DFT results

Crystal  Space group  Case  Theory  Result  experiment
FeRh4Ir4  I4/mmm, No. 139  -  r²SCAN + SOC  magnetic anisotropy constant 5.24 MJ/m³; magnetic anisotropy energy 4.1 meV per magnetic atom; spin magnetisation 0.20 T  -
PbPd2Pa2S6  P-1, No. 2  -  r²SCAN shifted to the HSE06 gap  refractive index at 589 nm (at 61° from b) 3.42; refractive index at 589 nm (at 23° from c) 3.95; refractive index at 589 nm (at 35° from a) 3.78  -
Zr6CN2  P-31m, No. 162  -  DFT-r2SCAN  absorption of a small sphere in water (400 to 700 nm) 16 μm²/μm³; absorption of a small sphere in water (700 to 1350 nm) 6.3 μm²/μm³  -
LaPtAl11  C2/m  -  DFT-r2SCAN  mean Bader basin volume (La) 22.3 Å³; mean Bader basin volume (Pt) 34.0 Å³; mean Bader basin volume (Al) 15.4 Å³  -
diamond (carbon)  -  under uniaxial strain of +2.4% in the [111] direction, other dimensions fixed  HSE12s  calculated smallest direct gap 6.595 eV  unstrained C (diamond, Fd-3m): smallest direct gap 7.3 eV
CuGe2As3  Cc  (101) surface, slab: large  DFT-r2SCAN  adsorption energy of H by r2SCAN -0.49 eV; adsorption energy of CH3 by r2SCAN -0.12 eV; adsorption energy of H less that of CH3 by r2SCAN -0.37 eV  -
RaPr2PdO5  P4/mbm, No. 127  -  r²SCAN shifted to the HSE06 gap  refractive index at long wavelengths 2.17; electronic permittivity 4.69; refractive index at 589 nm 2.22; birefringence at long wavelengths 0.058; birefringence at 589 nm 0.072; Abbe number 28  -
RuCoSi  P4/nmm  +3% biaxial strain in the (001) plane  r²SCAN-L  density of states within about 0.2 eV of the Fermi level 0.828 states/eV per atom; spin polarisation near the Fermi level 29.23 %; largest spin moment on one atom 0.680 μB  -